Simulation summary

| Formula | Symmetry | Case | Theory | Upper cut-off frequency enclosing 50% of the integrated spectral thermal conductivity κ(ω) [cm⁻¹] | Upper cut-off frequency enclosing 90% of the integrated spectral thermal conductivity κ(ω) [cm⁻¹] |
|---|---|---|---|---|---|
| potassium magnesium hydride | Pm-3m | evaluated at temperature T = 600 K | DFT (r2SCAN) | 95 | 541 |